Calculated properties

At the DFT-HSE06 level, Nb2RuCo (P4/mmm) shows a calculated band gap Eg of 0.00 eV. At the r2SCAN+rVV10 level, GeSiTe3 (P-31m) shows a reflectivity (450 nm) of 45 %, a reflectivity (550 nm) of 38 %, a reflectivity (633 nm) of 36 % and a reflectivity (650 nm) of 35 %. At the r2SCAN+U level, KMnPuBr6 (P-31c) shows an E above hull of 20 meV atom⁻¹ and a calculated density of 4.21 g cm⁻³. According to DFT-r2SCAN, Ga2InPd7 (I4/mmm) has a bulk resistivity times mean free path along the axis where the product is largest of 20.0 ×10⁻¹⁶ Ω m².